Computed values

Task: estimate the r²SCAN+rVV10 with HSE06 band edges result for a N dopant on an O site ($\mathrm{N_{O}}$) in AgCsO [I4/mmm, #139].
Answer: emission FWHM at room temperature for hole capture in charge state -1 0.34 eV

Q: What does r²SCAN+rVV10 with HSE06 band edges give for a H-site vacancy ($\mathrm{V_{H}}$) in paralaurionite (PbOHCl) (remark: further charges may be stable)?
A: The photoluminescence linewidth at room temperature for recombination of a conduction-band electron with the defect in charge state 0 is 0.57 eV.

Task: estimate the r²SCAN with HSE06 band edges result for a vanadium dopant on a Mg site in Mg$_2$Si$_2$AsP$_3$ [C2, #5].
Answer: emission FWHM at room temperature for hole capture in charge state 0 0.28 eV

Q: What does r²SCAN with HSE06 band edges give for a Ca-site vacancy ($\mathrm{V_{Ca}}$) in AlCa$_3$N$_3$ [P2$_1$/c, #14] (4e Wyckoff site, (x, y, z) = (0.35, 0.72, 0.8))?
A: The photoluminescence linewidth at room temperature for recombination of a conduction-band electron with the defect in charge state -1 is 0.48 eV.